Computed values

## orthorhombic iron monoaluminide (FeAl) (Imma), biaxial ε_∥ = +2%, (001) plane
PET-OMat-S (machine-learned potential) results
lowest optical phonon at the zone centre (negative if imaginary): 152.4 cm⁻¹

## monoclinic Li3CdGeP3 (Cc)
DFT (r2SCAN) results
formation energy: -0.50 eV per atom

## CoTaTe2 (P3m1)
r2SCAN+rVV10 results
isochoric specific heat at 298 K: 0.190 J/(g K)

## rhombohedral Ga3Al2P4N (R3m)
MACE-MPA-0 (machine-learned potential) results
lowest optical phonon at the zone centre (negative if imaginary): 56.24 cm⁻¹

## monoclinic MnVSe3 (P2_1/m)
hybrid DFT (HSE06) results
net magnetic moment: 0.00 μB per atom

## tetragonal CaYb2SbBr3 (P4/mmm)
r2SCAN+rVV10 results
mean Bader basin volume (Ca): 14.4 Å³
mean Bader basin volume (Yb): 17.9 Å³
mean Bader basin volume (Sb): 46.5 Å³
mean Bader basin volume (Br): 39.6 Å³

## orthorhombic K2TiP2 (Ibam)
r2SCAN+rVV10 results
energy above hull: 3 meV/atom
cohesive energy: 3.59 eV/atom
density: 2.17 g/cm³

## monoclinic Ge2P2S6 (Pc)
hybrid DFT (HSE06) results
theoretical least direct gap: 2.95 eV
theoretical band gap with spin-orbit coupling: 2.88 eV